According to r2SCAN meta-GGA, rhombohedral TaInMg2O6 (R3) has a volume of the conventional unit cell (hexagonal axes, Z = 3) of 336.0 Å³.
According to RPBE, Ge3Sn (Pmn21) has a unit-cell volume of 227.6 Å³ and a number of formula units Z of 2.